DFT results

Measurements on SnS2 (P-3m1) find a density of 4.5 g/cm³ (berndtite, synthetic) and a cohesive energy of 3.49 eV per atom (heats of formation). With r2SCAN+rVV10, we obtain for 2H-SnS2 (P-3m1) a calculated density of 4.39 g/cm³, an energy above the convex hull of competing phases of -86 meV/atom and a cohesive energy (E_coh) of 3.73 eV per atom.

Measurements on Pb2Bi2S5 (Pnma) find a density of 6.76 g/cm³ (cosalite). Calculations on Pb2Bi2S5 (Pnma) with r2SCAN+rVV10 yield a calculated density of 7.08 g/cm³, an energy above the convex hull of competing phases of 23 meV/atom and a cohesive energy (E_coh) of 3.49 eV per atom.

With r2SCAN+U, we obtain for PaVO5 (Pbcm) a calculated density of 6.38 g/cm³ and an energy above the convex hull of competing phases of -27 meV/atom.

Calculations on Ru3O8 (P21/c) with DFT-r2SCAN yield a calculated density of 5.61 g/cm³, an energy above the convex hull of competing phases of 49 meV/atom and a cohesive energy (E_coh) of 4.72 eV per atom.

With DFT-PBEsol, we obtain for Sc6AgGaC2 (Fm-3m) a calculated density of 4.42 g/cm³, an energy above the convex hull of competing phases of 39 meV/atom and a Fermi-level density of states of 1.21 per eV per atom.

Calculations on CsMgBi (Cmcm) with DFT-r2SCAN yield a calculated density of 4.99 g/cm³, an energy above the convex hull of competing phases of 30 meV/atom and a cohesive energy (E_coh) of 2.16 eV per atom.

With r2SCAN+rVV10, we obtain for tantalum yttrium hafnium oxide glass (Ta0.58Y0.31Hf0.11O2.135) (remark: a learned potential made the glass) a mass density (ρ) of 7.42 g/cm³.

In experiments on CaGeO3 (Pnma), the density is 5.17 g/cm³ (perovskite). With DFT-r2SCAN, we obtain for orthorhombic CaGeO3 perovskite a calculated density of 5.15 g/cm³, an energy above the convex hull of competing phases of 65 meV/atom and a cohesive energy (E_coh) of 5.37 eV per atom.

With r2SCAN+rVV10, we obtain for zirconium hafnium magnesium oxide glass (Zr0.66Hf0.18Mg0.16O1.84) (remark: a learned potential made the glass) a mass density (ρ) of 5.940 g/cm³, a Young modulus of 138.070 GPa, a mean cationic coordination number ⟨CN⟩ of 6.194, an average bond distance of 2.110 Å and a formation energy per atom of -3.579 eV per atom.

With r2SCAN+rVV10, we obtain for Se-S-Ge glass (34 at.% S and 26 at.% Ge, balance Se) (remark: a learned potential made the glass) a mass density (ρ) of 3.476 g/cm³, a Young modulus of 14.286 GPa, a mean coordination of 2.520, an average bond distance of 2.300 Å and a formation energy per atom of -0.178 eV per atom.

With HSE06+D3, we obtain for RuBi4Cl2 (I4/m) a calculated density of 7.843 g/cm³, an average nearest-neighbour interatomic distance of 2.807 Å, a lattice constant a of 11.25 Å, a c of 6.745 Å and a Cl-site bond length averaged over the 2 nearest neighbours of 2.827 Å.

Calculations on amorphous Sn51In49 oxide with r2SCAN+rVV10 (remark: a learned potential made the glass) yield a mass density (ρ) of 6.697 g/cm³, a Young modulus of 114.508 GPa, a mean cationic coordination number ⟨CN⟩ of 5.745, an average bond distance of 2.106 Å and a formation energy per atom of -1.775 eV per atom.

With DFT-r2SCAN, we obtain for Zn2InN (P3m1) a calculated density of 6.15 g/cm³, an energy above the convex hull of competing phases of 245 meV/atom, a cohesive energy (E_coh) of 2.34 eV per atom and a Fermi-level density of states of 0.44 per eV per atom.

Calculations on zirconium hafnium barium oxide glass (Zr0.63Hf0.25Ba0.12O1.88) with r2SCAN+rVV10 (remark: a learned potential made the glass) yield a mass density (ρ) of 6.358 g/cm³, a Young modulus of 114.673 GPa, a mean cationic coordination number ⟨CN⟩ of 6.576, an average bond distance of 2.235 Å and a formation energy per atom of -3.643 eV per atom.

Calculations on NiRh18Zn10B8 (P4/mbm) with DFT-r2SCAN yield a calculated density of 9.87 g/cm³, an energy above the convex hull of competing phases of 26 meV/atom, a cohesive energy (E_coh) of 4.95 eV per atom and a Fermi-level density of states of 0.28 per eV per atom.

Calculations on Sr7Sc2Ti4V2Sb2O17 (I4/mmm) with DFT-r2SCAN yield a calculated density of 5.15 g/cm³, an energy above the convex hull of competing phases of 37 meV/atom, a cohesive energy (E_coh) of 6.03 eV per atom and a Fermi-level density of states of 0.10 per eV per atom.

Calculations on yttrium silicon boron aluminum oxide glass (Y0.35Si0.3B0.27Al0.08O1.65) with r2SCAN+rVV10 (remark: a learned potential made the glass) yield a mass density (ρ) of 3.65 g/cm³.

Calculations on Ti4SnC2 (R-3m) with DFT-r2SCAN yield a calculated density of 5.56 g/cm³.

Calculations on Co3Rh5 (P-6m2) (ISPIN = 1) with DFT-r2SCAN yield a calculated density of 11.48 g/cm³, a cohesive energy (E_coh) of 4.89 eV per atom and a Fermi-level density of states of 2.034 per eV per atom.

Calculations on CsCl-type PdCu with DFT-PBEsol yield a calculated density of 10.86 g/cm³, an energy above the convex hull of competing phases of -11 meV/atom and a Fermi-level density of states of 0.74 per eV per atom.

With r2SCAN+U, we obtain for cubic HfV2O7 (Pa-3) a calculated density of 3.73 g/cm³ and an energy above the convex hull of competing phases of -39 meV/atom.

With r2SCAN+rVV10, we obtain for Cu2Pd3Te4 (P-3m1) a calculated density of 8.57 g/cm³, an energy above the convex hull of competing phases of 24 meV/atom, a cohesive energy (E_coh) of 3.77 eV per atom and a Fermi-level density of states of 0.38 per eV per atom.

Calculations on BaRu2O6 (P-31m) with DFT-r2SCAN yield a calculated density of 5.438 g/cm³, an average nearest-neighbour interatomic distance of 2.014 Å, a lattice constant a of 5.294 Å, a c of 5.479 Å and a Ba-site bond length averaged over the 6 nearest neighbours of 2.688 Å.

With r2SCAN+rVV10, we obtain for lanthanum niobium oxide glass (La0.61Nb0.39O1.89) (remark: a learned potential made the glass) a mass density (ρ) of 5.68 g/cm³.